First-principles data

According to r²SCAN+rVV10, TaTl2Br4Cl2 (space group C2/m) has a conduction-band effective mass along the [10−1] axis of 3.1 m₀, an electron effective mass at 25° from the normal to the ab plane of 6.1 m₀ and an electron effective mass along [010] of 8.6 m₀. According to r²SCAN+rVV10, PaYSr2As4 (space group P2/m) has an electron effective mass m_e* at 3° to [101] of 0.31 m₀, an electron effective mass along [010] of 0.35 m₀ and an electron effective mass m_e* at 5° to [10−1] of 1.7 m₀. According to r²SCAN+rVV10, PaSrTl2Br8 (space group P2/m) has an electron effective mass along [010] of 4.0 m₀ and a conduction-band effective mass along the [10−1] axis of 30 m₀. At the r²SCAN+rVV10 level, LiNH11B3 (space group Cc) shows an electron effective mass m_e* at 3° to [10−1] of 0.84 m₀, an electron effective mass along [010] of 0.98 m₀ and an electron effective mass m_e* at 6° to [101] of 1.7 m₀. At the r2SCAN level, NbThN3 (space group Cmcm) shows an electron effective mass along c of 0.34 m₀, an electron effective mass along [010] of 1.2 m₀ and an effective mass of electrons along the crystallographic a axis of 2.5 m₀. At the r2SCAN level, SnZnCu2Se2S2 (space group Fmm2) shows an effective mass of electrons along the crystallographic a axis of 0.080 m₀, an electron effective mass along [010] of 0.088 m₀ and an electron effective mass along c of 0.10 m₀. According to r2SCAN, Cs2RaAm2O7 (space group I4/mmm) has an in-plane (ab) electron effective mass of 2.6 m₀. At the r2SCAN level, MgBiF6 (space group P-31c) shows an in-plane (ab) electron effective mass of 2.7 m₀ and an electron effective mass along c of 1.3 m₀.